With r²SCAN+rVV10, we obtain for Ba2Mg15Al2 (space group R-3m) a total spin moment of 0.00 μB per formula unit. With revPBE, we obtain for RuNbO4 (space group Cmmm) a total spin moment of 0.35 μB per formula unit. Calculations on YZr3N4 (space group R-3m) with r²SCAN yield a total spin moment of 0.00 μB per formula unit. Calculations on MnAu8Cu2 (space group C2/m) with PBEsol (remark: another spin order may be lower) yield a total spin moment of 4.12 μB per formula unit. Calculations on Rb7V2Cl11 (space group C2/m) with r²SCAN+U yield a total spin moment of 0.00 μB per formula unit. Calculations on LiCa2Nb3O10 (space group P21/c) with HSE06 yield a total spin moment of 0.00 μB per formula unit. With r²SCAN+rVV10, we obtain for Cu(NO3)2 (space group Cmce) a total spin moment of 0.00 μB per formula unit. With r²SCAN, we obtain for Ba4ZnIr3O12 (space group R-3m) a total spin moment of 0.00 μB per formula unit. With r²SCAN+SOC, we obtain for MgCo4Zn3 (space group P4/mmm) (remark: another spin order may be lower) a total spin moment of 6.26 μB per formula unit. With r²SCAN, we obtain for FePt2Cu (space group I4/mmm) a total spin moment of 4.05 μB per formula unit. With r²SCAN+U, we obtain for Zn2NiTeO6 (space group C2/c) a total spin moment of 2.0 μB per formula unit. Calculations on Cd3ZnSe4 (space group I-42m) with r²SCAN+rVV10 yield a total spin moment of 0.00 μB per formula unit. Calculations on Ti5Re3Ru (space group I4mm) with r²SCAN (remark: the magnetic order is undecided) yield a total spin moment of 1.30 μB per formula unit. With HSE06+D3, we obtain for I-Cu2WS4 a total spin moment of 0.00 μB per formula unit. With r²SCAN, we obtain for Cs2KAm2Si4O14 (space group Cmmm) a total spin moment of 9.00 μB per formula unit. With PBEsol, we obtain for Sr2CoPd3Ge4 (space group P-4m2) (remark: another spin order may be lower) a total spin moment of 0.89 μB per formula unit. Calculations on Rh7Ni2 (space group P-31m) with LDA yield a total spin moment of 0.00 μB per formula unit. Calculations on In2GaF5 (space group P4/mmm) with r²SCAN yield a total spin moment of 0.00 μB per formula unit. Calculations on YHf2B6 (space group P6/mmm) with r²SCAN yield a total spin moment of 0.00 μB per formula unit. Calculations on PbInI3 (space group R-3) with HSE06+D3 yield a total spin moment of 0.00 μB per formula unit. With r²SCAN, we obtain for Nb2FeGa3 (space group P63/mmc) a total spin moment of 0.00 μB per formula unit. Calculations on YFeGe2O7 (space group C2/m) with PBE+U yield a total spin moment of 0.00 μB per formula unit. With r²SCAN, we obtain for NiZrWN4 (space group I4/mcm) a total spin moment of 0.00 μB per formula unit. Calculations on 2H-BaCoO3 with r²SCAN+U (remark: the magnetic order is undecided) yield a total spin moment of 1.0 μB per formula unit.